First-principles data

Within r2SCAN meta-GGA, ScHf2AuN (P4/mmm, tetragonal) is found to have a density of states at the Fermi energy including spin-orbit interaction of 0.31 per eV per atom.
Within r²SCAN+rVV10, amorphous Sb59Se41 (remark: a learned potential made the glass) is found to have a mass density ρ_m of 5.546 g/cc, a Young's modulus of elasticity of 22.497 GPa, an average coordination number of 2.733, an average bond length d_avg of 2.745 Å and an E_form of -0.064 eV atom⁻¹.
Within r²SCAN+rVV10, Sr8Bi2Sb3 (Cmmm, orthorhombic) is found to have a μ_0M_s of 0.012 T and a Fermi-level spin polarization of 23 %.
MgCo6As2P2 (Amm2, orthorhombic) was studied in r2SCAN meta-GGA, where its PDOS(E_F) of cobalt 3d orbitals per eV per atom of Co equals 0.60, its PDOS(E_F) of arsenic 4s orbitals per eV per atom of As equals 0.020, its PDOS(E_F) of arsenic 4p orbitals per eV per atom of As equals 0.18 and its PDOS(E_F) of phosphorus 3p orbitals per eV per atom of P equals 0.21.